Computed values

RbCu2TaSe4 (rubidium copper tantalum selenide) in Ama2
functional: r2SCAN+rVV10
average Bader volume of Rb: 29.0 Å3
average Bader volume of Cu: 14.6 Å3
average Bader volume of Ta: 15.0 Å3
average Bader volume of Se: 33.7 Å3

Hf7Sb2As2 in Imm2
functional: r²SCAN
average Bader volume of Hf: 17.9 Å3
average Bader volume of Sb: 28.9 Å3
average Bader volume of As: 23.4 Å3

Y3Mg3CuAgAu in P-6
functional: r²SCAN
average Bader volume of Y: 17.9 Å3
average Bader volume of Mg: 9.1 Å3
average Bader volume of Cu: 41.0 Å3
average Bader volume of Ag: 39.2 Å3
average Bader volume of Au: 41.1 Å3

YAlC (yttrium aluminum carbide) in Cmcm
functional: r2SCAN+rVV10
average Bader volume of Y: 14.4 Å3
average Bader volume of Al: 14.8 Å3
average Bader volume of C: 19.5 Å3

Sr-Ag-In compound SrAg5In in I-4m2
functional: r²SCAN
average Bader volume of Sr: 18.8 Å3
average Bader volume of Ag: 21.5 Å3
average Bader volume of In: 20.4 Å3

SrPdSn2Ge (strontium palladium tin germanide) in I4mm
functional: r²SCAN
average Bader volume of Sr: 20.1 Å3
average Bader volume of Pd: 24.2 Å3
average Bader volume of Sn: 25.9 Å3
average Bader volume of Ge: 25.2 Å3

Y2Zn5Sn in Cmcm
functional: r²SCAN
average Bader volume of Y: 16.7 Å3
average Bader volume of Zn: 17.9 Å3
average Bader volume of Sn: 32.4 Å3

Pd-Ag-Ga compound Pd6Ag3Ga in P2_1/m
functional: r²SCAN
average Bader volume of Pd: 16.1 Å3
average Bader volume of Ag: 15.8 Å3
average Bader volume of Ga: 11.2 Å3